Computed values

At the hybrid DFT (HSE06) level, gamma-TiCu in P4/nmm, #129 (+1.2% biaxial strain in the (100) plane) shows a theoretical electronic band gap of 0.00 eV.
According to DFT (PBEsol), Ga3Al2N3As2 in Cm, #8 has a theoretical electronic band gap of 0.00 eV.
At the hybrid DFT (HSE06) level, Mg5Zn4 (100) in I4/mmm, #139 (4.4 Å film) shows a theoretical electronic band gap of 0.00 eV.
According to hybrid DFT (HSE06), Pt3As2 in C2/c, #15 has a theoretical electronic band gap of 0.00 eV.
According to DFT (r2SCAN), Ca2MgAg in Amm2, #38 has a theoretical electronic band gap of 0.00 eV.
According to DFT (PBEsol), a (11-20) film of LaScNi2Si2 (about 8 Å thick (on the ordered crystal's own axes)) has a theoretical electronic band gap of 0.00 eV.
According to HSEsol, Ga3NPSb in P3m1, #156 (at 6 GPa) has a theoretical electronic band gap of 0.00 eV.
At the DFT-LDA level, C14H6Mn2O6 in P-1, #2 (at 3 GPa) shows a theoretical electronic band gap of 2.41 eV.